First-principles data

Nb2FeIr [P4/mmm] by PBEsol+DMFT -> γ_el 19.872 mJ/(mol K²)
Ca2Ni2O5 [P4/mmm] by PBEsol+DMFT -> γ_el 23.418 mJ/(mol K²)
WRu3Ga2 [P4/mmm] by PBEsol+DMFT -> γ_el 10.374 mJ/(mol K²)
Pt2Ni5Al7 [P2/m] by PBEsol+DMFT -> γ_el 13.38 mJ/(mol K²)
Cr2Ru [Fd-3m], at p = 4.5 GPa by PBEsol+DMFT -> γ_el 6.198 mJ/(mol K²)
MoNbAl2 [P4/mmm] by PBEsol+DMFT -> γ_el 7.192 mJ/(mol K²)
MoCo5 [Cmmm] by PBEsol+DMFT -> γ_el 49.800 mJ/(mol K²)
Co2PtNi3 [R-3m], (0001) surface, 6.2 Å film by PBEsol+DMFT -> γ_el 212.34 mJ/(mol K²)
Hf3Zr3FeSb2 [P-62m] by PBEsol+DMFT -> γ_el 27.891 mJ/(mol K²)
ZrRuSi [P21/m] by PBEsol+DMFT -> γ_el 2.961 mJ/(mol K²)
ScNb3Zr2 [P-62m], on the lattice of ScHf3Zr2 by PBEsol+DMFT -> γ_el 25.254 mJ/(mol K²)
VReSb4 [Cm] by PBEsol+DMFT -> γ_el 10.860 mJ/(mol K²)